First-principles data

| formula | space group | functional | remark | result |
|---|---|---|---|---|
| Li2LuInI6 | Fm-3m, No. 225 | PET-OMat-S (machine-learned potential) | - | cell volume V 1960 Å³; number of atoms in the cell 40 |
| Zn6STe5 | P3m1 | PET-MAD-S 1.6 (machine-learned potential) | - | cell volume V 324.0 Å³; number of atoms in the cell 12; volume per atom 27.00 Å³ |
| ordered Cd0.5Zn0.5O | Cmmm, No. 65 | DFT (PBE) | - | cell volume V (16 atoms) 244.6 Å³ |
| Ga7P5Sb2 | R3m, No. 160 | DFT (PBEsol) | - | cell volume V (hexagonal axes) 938.9 Å³; number of formula units Z 3; volume per atom 22.35 Å³ |
| ordered Sc0.5Al0.25In0.25N | Cmmm, No. 65 | optB88-vdW | - | cell volume V (16 atoms) 180.2 Å³ |
| Ag2CuAl2 | Immm, No. 71 | EAM (force field) | doubtful: it relaxed to a cell whose proportions differ from the given one's by over 8% | cell volume V (Z = 2) 159.1 Å³ |
| InTeS | Cmcm, No. 63 | DFT (PBEsol) | - | cell volume V (Z = 4) 307.7 Å³ |
| PrH2 | Fm-3m | HSE06 hybrid DFT | - | cell volume V (Z = 4) 170.6 Å³ |
| BaPdAgZn | R3m, No. 160 | r2SCAN meta-GGA | - | cell volume V (hexagonal axes) 297.9 Å³; number of atoms in the cell 12 |
| ZrV2N3 | P4/mmm | r²SCAN+rVV10 | - | cell volume V (12 atoms) 123.1 Å³ |
| Sc2AsTe | R-3m, No. 166 | r²SCAN+rVV10 | - | cell volume V (hexagonal axes, 12 atoms) 272.4 Å³ |
| Ge3SeS5 | P3m1, No. 156 | r²SCAN+D3(BJ) | - | cell volume V (9 atoms) 182.0 Å³ |